| Compound | Space group | Method | Result |
|---|---|---|---|
| Fr5 O6 Pu1 | C2/m | r²SCAN+U | magnetization 0.039 T |
| Ir6 La4 O19 | I23 | r2SCAN | magnetization 0.063 T |
| EuMgZnAs2 | P3m1 | r2SCAN | magnetization 0.71 T; spin polarisation P(EF) 99 % |
| I4 Na1 U1 | C2/m | r²SCAN+rVV10 | magnetization 0.14 T |